Calculated properties

PBEsol run on InAlAsSb [R3m, no. 160] (remark: without LO-TO splitting) finished: highest-frequency Γ mode without LO–TO splitting = 323 1/cm
r2SCAN run on BiGeTe3 [R-3], temperature: 900, carriers: holes, doping: 19 finished: calculated E_gap with SO coupling = 0.09 eV
r2SCAN run on RhF₄ [Fdd2, no. 43], temperature: 300 K finished: lattice thermal conductivity κL = 4.9 W/m-K, κL (isotopically pure) = 4.9 W/m-K, lattice thermal conductivity including grain-boundary scattering (100 nm grains) = 3.3 W/m-K, lattice thermal diffusivity (D_lat) = 1.9 mm²/s, volumetric specific heat at constant volume = 2.64 MJ/(m³ K), anharmonic phonon line width in % of frequency (heat-capacity-weighted average) = 2.2
LDA run on Nb₄ZrSTe₉ [Cm, no. 8] finished: D(E) averaged from about 0.4 eV below to about 0.4 eV above EF = 0.452 states/eV per atom